## Cu2Ni4P6Sr3 (space group Immm, no. 71)
DFT-r2SCAN results
reflectance (450 nm): 32 %
reflectance (550 nm): 38 %
reflectance (633 nm): 43 %
reflectance (650 nm): 44 %

## AlMgPd (space group Pbcm, no. 57)
DFT-r2SCAN results
reflectance (450 nm): 58 %
reflectance (550 nm): 61 %
reflectance (633 nm): 65 %
reflectance (650 nm): 66 %

## NbPV (space group Pnma, no. 62)
DFT-r2SCAN results
reflectance (450 nm): 53 %
reflectance (550 nm): 56 %
reflectance (633 nm): 58 %
reflectance (650 nm): 59 %

## GeSe4Y5 (space group Immm, no. 71)
DFT-r2SCAN results
reflectance (450 nm): 27 %
reflectance (550 nm): 27 %
reflectance (633 nm): 22 %
reflectance (650 nm): 22 %

## Ge2Ni2Np (space group I4/mmm, no. 139)
DFT-r2SCAN results
reflectance (450 nm): 39 %
reflectance (550 nm): 42 %
reflectance (633 nm): 46 %
reflectance (650 nm): 47 %

## Mg3Cu4Al7 (space group C2/m)
DFT-r2SCAN results
reflectance (450 nm): 76 %
reflectance (550 nm): 72 %
reflectance (633 nm): 73 %
reflectance (650 nm): 73 %

## As2Ga2K3 (space group Immm, no. 71)
r²SCAN+rVV10 results
reflectance (450 nm): 28 %
reflectance (550 nm): 30 %
reflectance (633 nm): 27 %
reflectance (650 nm): 27 %

## Al3Si2Y3 (space group Cmcm, no. 63)
DFT-r2SCAN results
reflectance (450 nm): 51 %
reflectance (550 nm): 51 %
reflectance (633 nm): 53 %
reflectance (650 nm): 52 %

## GaIr3Sc2 (space group P-3m1, no. 164)
DFT-r2SCAN results
reflectance (450 nm): 40 %
reflectance (550 nm): 52 %
reflectance (633 nm): 57 %
reflectance (650 nm): 59 %

## C8H24Br3N4O4Pd (space group C2, no. 5)
r²SCAN+rVV10 results
reflectance (450 nm): 9 %
reflectance (550 nm): 7 %
reflectance (633 nm): 15 %
reflectance (650 nm): 19 %

## MgSnTe2 (space group R-3m, no. 166)
r²SCAN+rVV10 results
reflectance (450 nm): 50 %
reflectance (550 nm): 55 %
reflectance (633 nm): 49 %
reflectance (650 nm): 48 %

## P2PtSr (space group P2/m, no. 10)
DFT-r2SCAN results
reflectance (450 nm): 40 %
reflectance (550 nm): 40 %
reflectance (633 nm): 44 %
reflectance (650 nm): 43 %

## Bi4In6Sn (space group P-6m2, no. 187)
r²SCAN+rVV10 results
reflectance (450 nm): 78 %
reflectance (550 nm): 76 %
reflectance (633 nm): 75 %
reflectance (650 nm): 76 %

## Ga2Ge4Sr3 (space group C2/m, no. 12)
DFT-r2SCAN results
reflectance (450 nm): 51 %
reflectance (550 nm): 49 %
reflectance (633 nm): 48 %
reflectance (650 nm): 48 %

## Bi3Ga3Zr10 (space group P-62m, no. 189)
DFT-r2SCAN results
reflectance (450 nm): 45 %
reflectance (550 nm): 53 %
reflectance (633 nm): 52 %
reflectance (650 nm): 52 %

## Pd3Si (space group C2/m, no. 12)
DFT-r2SCAN results
reflectance (450 nm): 54 %
reflectance (550 nm): 59 %
reflectance (633 nm): 62 %
reflectance (650 nm): 62 %